Calculations on Rb2TlTaO4 (I-4) with r²SCAN yield a formation energy per atom of -2.16 eV per atom. Calculations on Sn2SiSe3S (#9) with MACE-MPA-0 (machine-learned potential) yield a formation energy per atom of -0.42 eV per atom. Calculations on W2B (ditungsten boride) (#87) with r²SCAN yield a formation energy per atom of -0.27 eV per atom. In experiments on W2B (I4/mcm), the formation enthalpy is -87 kJ/mol (single crystal). Calculations on Ta4NbGe3 (#140) with SevenNet-l3i5 (machine-learned potential) yield a formation energy per atom of -0.37 eV per atom. With r2SCAN+D3(BJ), we obtain for AuAlTe2 (#122) a formation energy per atom of -0.31 eV per atom. Calculations on Li2CaTe2 (#164) (no spin) with r²SCAN yield a formation energy per atom of -1.49 eV per atom. With rVV10, we obtain for Ge2H6O2Se (#63) a formation energy per atom of 0.00 eV per atom. Calculations on Sb6WO12 (R-3) with r²SCAN yield a formation energy per atom of -1.63 eV per atom. Calculations on Ba8PdAu2P (#10) with r²SCAN yield a formation energy per atom of -0.63 eV per atom. Calculations on RuSn2 (#140) with r²SCAN yield a formation energy per atom of -0.09 eV per atom. With r²SCAN, we obtain for Y3Co13Al2 (#65) a formation energy per atom of -0.19 eV per atom. With r²SCAN, we obtain for LuSn2NbO6 (#160) a formation energy per atom of -2.46 eV per atom. With r2SCAN+rVV10, we obtain for KPaSe2S (#123) a formation energy per atom of -1.61 eV per atom. Calculations on Zr2CN4 (#164) with GGA-PBEsol yield a formation energy per atom of -1.18 eV per atom. Calculations on cubic Sc3In with r²SCAN yield a formation energy per atom of -0.36 eV per atom. With r2SCAN+U+rVV10, we obtain for Na2Cr3Cl8 (#12) a formation energy per atom of -1.56 eV per atom. With r²SCAN, we obtain for MnFe4Ru (#216) a formation energy per atom of 0.11 eV per atom. Calculations on Ca2Cr2O5 (#46) with r2SCAN+U yield a formation energy per atom of -2.68 eV per atom. With r²SCAN, we obtain for ScAu2Zn (#123) a formation energy per atom of -0.59 eV per atom. Calculations on AgMn3I8 (#12) with r2SCAN+U+rVV10 yield a formation energy per atom of -0.66 eV per atom. With r2SCAN+rVV10, we obtain for SrCaNI (R3m) a formation energy per atom of -1.37 eV per atom. With r²SCAN, we obtain for YZr3N4 (#166) a formation energy per atom of -1.95 eV per atom. Calculations on CuTiS2 (#156) with r²SCAN yield a formation energy per atom of -1.07 eV per atom. Calculations on NaAgTe (#194) with GGA-PBEsol yield a formation energy per atom of -0.47 eV per atom. With r²SCAN, we obtain for Ti2NiIrCu2Ga2 (#115) a formation energy per atom of -0.49 eV per atom. Calculations on ordered YAgSi0.5Ge0.5 (#187) (1 + 1 superlattice) with GGA-PBEsol yield a formation energy per atom of -0.63 eV per atom. Calculations on Fe3Cu (#194) with PET-OMat-S (machine-learned potential) yield a formation energy per atom of 0.16 eV per atom. Calculations on SrIn4 (#63) with r²SCAN yield a formation energy per atom of -0.33 eV per atom. Calculations on SrSn3 (#99) with r²SCAN yield a formation energy per atom of -0.40 eV per atom. With RPA@r2SCAN, we obtain for orthorhombic SiS2 (Ibam) a formation energy per atom of -0.87 eV per atom. In experiments on it, the formation enthalpy is -250.6 kJ/mol (298 K). Calculations on Sr2PbF6 (#71) with r²SCAN yield a formation energy per atom of -3.68 eV per atom. Calculations on Mo2VReTe8 (Imm2) with LDA (remark: doubtful: it includes the strain energy of another functional's geometry) yield a formation energy per atom of -0.15 eV per atom.